- BaCrN2 (Cmce): HSE06 hybrid DFT computed E_g^dir 0.75 eV